Task: estimate the r2SCAN+D3 result for YFe$_{3}$ (R$\bar{3}$m).
Answer: unit cell volume (hexagonal axes) 559.1 Å³ and number of atoms in the cell 36

Task: estimate the MACE-MPA-0 (machine-learned potential) result for Nb$_{2}$Cr$_{3}$Fe (R$\bar{3}$m).
Answer: unit cell volume (hexagonal axes) 249.7 Å³ and number of atoms in the cell 18

Task: estimate the GGA-PBE result for HfGeO$_{4}$ (P$\bar{4}$2$_{1}$m).
Answer: unit cell volume 134.2 Å³ and number of formula units Z 2

Q: What does GGA-PBE give for TaAs (P6$_{3}$/mmc)?
A: The unit cell volume (Z = 2) is 70.18 Å³.